Calculated properties

* As_Si substitutional impurity at the HfSi2(010)∥Si(001) interface, 1.69×10¹⁴ per cm²: DFT-r2SCAN (remark: the contact is strongly strained; an idealized interface; this method failed its lab check) energy relative to the main interface site (in place of Si, in the interior of HfSi2) -0.03 eV